DFT results

compound & symmetry & case & method & result \\
\hline
chalcopyrite MgGeSb2 & - & temperature: 300 K & r2SCAN+rVV10 & third-order anharmonic force in classically sampled thermal configurations as a percent of the harmonic force 19; 4ph percentage of the scattering rate of heat-carrying modes 17; percent of lattice heat conduction due to interband phonon tunneling 1 \\
Cs3(B12H12)I & R-3m & at 300 K & r²SCAN & third-order anharmonic force in classically sampled thermal configurations as a percent of the harmonic force 16 \\